[r²SCAN] orthorhombic Sc₃Ge₇ (Cmmm): nearest neighbours (Ge–Ge) = 2.54 Å, nearest neighbours (Sc–Ge) = 2.74 Å
[HSE06 + SOC] CsAlSiO4 (Pna21), electrons: Seebeck coefficient at 600 K (doping 1e+18 per cm³) = -475 μV/K, Seebeck coefficient at 600 K (doping 1e+19 per cm³) = -280 μV/K, Seebeck coefficient at 600 K (doping 1e+20 per cm³) = -109 μV/K
[HSE] orthorhombic Ni₃Sb₂ (Ibam), -1% equibiaxial strain in (001): density of states within about 0.2 eV of the Fermi level = 0.336 states/eV per atom, energy relative to the unstrained cell = 1.925 meV/atom, mean in-plane stress, positive in tension = -2.113 GPa
[HSE] orthorhombic BaIn₂Te₄ (Cccm): calculated least direct gap = 1.84 eV
[r²SCAN] Pr9Ga4 (I4/m): volume = 30.0 Å³ per atom
[r2SCAN+rVV10] trigonal Hg₂MnTe₃ (P3m1): net moment = 0.00 μB per atom
[r²SCAN] rhombohedral Ti₆InC (R-3): net moment = 0.10 μB per atom
[r2SCAN+rVV10] monoclinic Cs₂Ho₂HfTe₆ (C2/m): electron mass (along b) = 0.31 m_e, electron mass (normal to the bc plane) = 0.69 m_e, electron mass (along c) = 1.6 m_e
[r2SCAN+rVV10 shifted to the HSE06 gap] orthorhombic K₄VP₂S₉ (Pna2₁): refractive index at long wavelengths = 2.10, electronic permittivity = 4.40, refractive index at 589 nm = 2.22, birefringence at long wavelengths = 0.129, birefringence at 589 nm = 0.162, onset of direct absorption at 1 per μm = 2.61 eV
[r2SCAN + SOC] rhombohedral Ca₄PdO₆ (R-3c), electron carriers: Seebeck coefficient at 900 K (doping 1e+18 per cm³) = -830 μV/K, Seebeck coefficient at 900 K (doping 1e+19 per cm³) = -632 μV/K, Seebeck coefficient at 900 K (doping 1e+20 per cm³) = -434 μV/K, Seebeck coefficient at 900 K (doping 1e+21 per cm³) = -237 μV/K
[HSE06 + SOC] monoclinic SnI₂ (C2/m), holes in the valence band: Seebeck coefficient at 900 K (doping 1e+18 per cm³) = 677 μV/K, Seebeck coefficient at 900 K (doping 1e+19 per cm³) = 479 μV/K, Seebeck coefficient at 900 K (doping 1e+20 per cm³) = 284 μV/K, Seebeck coefficient at 900 K (doping 1e+21 per cm³) = 103 μV/K
[r2SCAN + SOC] monoclinic C₄H₆O₆Zn (P2₁/c), electron carriers: Seebeck coefficient at 300 K (doping 1e+18 per cm³) = -705 μV/K, Seebeck coefficient at 300 K (doping 1e+19 per cm³) = -507 μV/K, Seebeck coefficient at 300 K (doping 1e+20 per cm³) = -308 μV/K, Seebeck coefficient at 300 K (doping 1e+21 per cm³) = -104 μV/K